Computed values

Task: estimate the DFT (PBEsol) result for ZnSbAs$_{2}$ (Cm, no. 8) (on the lattice of SnSbAs2).
Answer: mean NN distance 2.536 Å and ⟨d⟩ from the Zn site to its 5 NNs 2.822 Å

Q: What does r2SCAN+U give for the (10-10) surface of CsCrF4 (P-62m)?
A: The E$_{surf}$ is 0.33 J/m^2.

Task: estimate the DFT (PBEsol) result for Sr6AlGaO2 (I4/mmm).
Answer: unit-cell parameter a 7.206 Å, c lattice constant 10.15 Å, ρ$_{calc}$ 4.122 g/cm^3 and mean NN distance 2.754 Å

Task: estimate the r2SCAN+U result for Tm$_{2}$CuFeO$_{6}$ (P2$_{1}$/c, no. 14) (remark: 4f moments left out).
Answer: largest local moment 3.34 μ_B, saturation magnetic polarisation J$_{s}$ 0.32 T and min(E$_{non}$-FM) − E$_{FM}$ -54 meV per magnetic atom